Calculated properties

According to r²SCAN+U, Ba₄Mn₃O₁₂Ti [R3̄m] has a calculated a_V (lowest direct gap) of -3.69 eV, a volume scaling exponent of the magnetic moment of 0.42 and a bulk modulus B of 135 GPa.
According to r2SCAN meta-GGA, ordered SrIn₀.₂Ga₀.₈ [P4/mmm] has a density of states at the Fermi level of 0.22 per eV per atom.
At the evGW@r²SCAN level, ordered AlAs₀.₄Sb₀.₆ [R3m] (on the lattice of Ga5As2Sb3) shows a calculated E_g of 1.49 eV.
According to r2SCAN meta-GGA, Heusler Co2TiAl [Fm-3m] has a frequency-pressure slope of the highest phonon mode of 3.2 cm-1/GPa, a mode Grüneisen parameter γ of the highest optical phonon of 1.56, a minimum phonon Gruneisen parameter with a low-frequency cutoff of 50 cm-1 of 1.52 and a bulk modulus B of 173 GPa.
At the r2SCAN meta-GGA level, Ga₃GdRu [Pm3̄m] shows a volume scaling exponent of the magnetic moment of 0.07 and a bulk modulus B of 118 GPa.
According to mBEEF, a (110) slab of AgAl₃Ni₂ [P4/mmm] (10.2 Å film) has a calculated E_g of 0.00 eV.
At the r2SCAN meta-GGA level, Ag₂BeGeS₄ [I4̄] (remark: signs depend on the cell's orientation) shows a lattice contribution to the linear electro-optic coefficient r41 of -1.36 pm/V, a lattice contribution to the linear electro-optic coefficient r63 of -1.08 pm/V, a lattice contribution to the linear electro-optic coefficient r13 of -0.02 pm/V and a lattice contribution to the linear electro-optic coefficient r51 of 0.43 pm/V.
According to HSE06 with spin–orbit coupling, conduction-band electrons in ordered Cd₀.₅Zn₀.₅S [Pmc2₁] has a peak relaxation-time-normalized power factor at 300 K of 1.8 ×10¹⁰ W/(m K² s), a peak relaxation-time-normalized power factor at 600 K of 4.8 ×10¹⁰ W/(m K² s) and a peak relaxation-time-normalized power factor at 900 K of 8.7 ×10¹⁰ W/(m K² s).
According to r2SCAN meta-GGA, Co₃Ge₃Zr [C2/m] has a largest local moment of 1.34 μ_B, a magnetization of 0.00 T, a modulus of the electron spin polarization P(E_F) of 0.00 % and an energy change from FM to the most stable non-FM ordering of -48 meV per magnetic atom.
According to r2SCAN meta-GGA, H₆K₄Ra [Cmcm] has a density of states effective mass for electrons of 0.66 mₑ, an electron effective density of states (Nc) at 300 K of 1.3e+19 per cm³, an energy separation between the two lowest conduction bands of 0.00 eV, an effective mass of holes of 3.0 mₑ, a m_h* (DOS) of 7.1 mₑ and a N_v at 300 K of 4.7e+20 per cm³.
At the r²SCAN+rVV10 with HSE06 band edges level, Cu₂CdGeSe₄(001) on top of monoclinic Al₂O₃(100) shows a valence band offset (film relative to the substrate) of 2.96 eV and a conduction band offset (film relative to the substrate) of -2.85 eV.
At the r²SCAN+rVV10 level, Br₂O₁₁Te₄Zr₂ [P1̄] shows a calculated monolayer band gap of 3.62 eV, a calculated minimum direct band gap of the monolayer of 3.65 eV and a calculated monolayer band gap with spin-orbit coupling of 3.53 eV.
At the r2SCAN meta-GGA level, MgSeO4 [Pnma] shows a volume of 12.4 Å3/atom.
According to HISS, Rh₂SnY [I4/mmm] (+3% shear strain between [110] and [001]) has an electronic density of states near the Fermi level (within about 0.2 eV) of 0.232 states/eV per atom, a mean carrier speed at the Fermi energy of 8.249 10⁵ m/s, a total energy per atom referenced to zero strain of 3.626 meV per atom and a tangential stress of 2.277 GPa.
At the MACE-MPA-0 (a learned potential that was trained on PBE), at its own relaxed structure and not DFT's level, LaPt [Cmcm] shows a formation enthalpy of -1.20 eV atom⁻¹. As measured, LaPt (Cmcm) has a formation enthalpy of -199 kJ/mol (298 K, high temperature calorimetry).
At the HSE06 hybrid DFT level, BaScO3 [Pm-3m] shows a calculated E_g of 0.00 eV.